Computed values

When GaSbTe (Pnma) (temperature: 900, bands: hse06, carriers: holes, doping: 19) is calculated with AMSET without the carriers' screening of phonons (r2SCAN's bands fitted to HSE06's, with spin-orbit coupling), the mobility of holes at 900 K by AMSET is 19 cm²/(V s), the mobility of holes at 900 K by AMSET along the second-best axis is 19 cm²/(V s), the share of polar phonons in the pure crystal's scattering of holes at 900 K is 69 %, the rate at which polar phonons scatter holes in the pure crystal at 900 K is 74.5 per ps, the mobility with 10¹⁹ holes per cm³ at 900 K by AMSET is 13 cm²/(V s) and the conductivity with 10¹⁹ holes per cm³ at 900 K by AMSET is 20 S/cm.
When Cs₂AgTaTe₄ (Fddd) is calculated with AMSET without the carriers' screening of phonons (r2SCAN's bands fitted to HSE06's, with spin-orbit coupling), the mobility of holes at 900 K by AMSET is 1 cm²/(V s), the peak power factor with holes at 900 K by AMSET is 2.9 μW/(cm K²), the Seebeck coefficient with 10¹⁹ holes per cm³ at 900 K by AMSET is 513 μV/K, the peak figure of merit with holes at 900 K for an assumed lattice is 0.23, the mobility of holes at 900 K by AMSET along the second-best axis is 1 cm²/(V s) and the rate at which polar phonons scatter holes in the pure crystal at 900 K is 647.2 per ps.